At the PBEsol level, monoclinic Zr<sub>2</sub>Ti<sub>3</sub>Ge<sub>4</sub> (P2<sub>1</sub>/c, #14) shows a unit cell volume of 299.7 Å³ and a number of atoms in the cell of 18.
At the r²SCAN level, tetragonal TaRu (P4/mmm, #123) shows a unit cell volume (Z = 1) of 31.44 Å³.
According to r²SCAN, cubic Sr<sub>2</sub>AlBiO<sub>6</sub> (Fm-3m, #225) has a unit cell volume (40 atoms) of 503.2 Å³.
According to r2SCAN+D4, AgBiP2Se6 (R-3) has a unit cell volume (hexagonal axes) of 1555 Å³ and a number of atoms in the cell of 60.
At the PET-OMAD-S (machine-learned potential) level, orthorhombic TiSnS<sub>4</sub> (F222, #22) shows a unit cell volume (Z = 4) of 571.9 Å³.
According to AM05, LiBiZr2O6 (P4/mmm) has a unit cell volume of 136.8 Å³, a number of formula units Z of 1 and a volume per atom of 13.68 Å³.
At the r²SCAN level, Mn5AlB4 (Pmmm) shows a unit cell volume of 96.50 Å³, a number of formula units Z of 1 and a volume per atom of 9.650 Å³.
According to PBE, rhombohedral Ni<sub>3</sub>S<sub>2</sub> (R32, #155) has a unit cell volume (hexagonal axes) of 203.6 Å³, a number of atoms in the cell of 15 and a volume per atom of 13.57 Å³.